Simulation summary

Q: What does DFT-r2SCAN give for Y2Ni3PtP4 in P-4m2?
A: The Y 4d PDOS at EF (states/eV/Y atom) is 0.31, the Ni 3d PDOS at EF (states/eV/Ni atom) is 0.43, the Pt 5d PDOS at EF (states/eV/Pt atom) is 0.34 and the P 3p PDOS at EF (states/eV/P atom) is 0.23.

Q: What does DFT-r2SCAN give for cubic perovskite BaNbO3?
A: The Ba 5d PDOS at EF (states/eV/Ba atom) is 0.049, the Nb 4d PDOS at EF (states/eV/Nb atom) is 1.01 and the O 2p PDOS at EF (states/eV/O atom) is 0.056.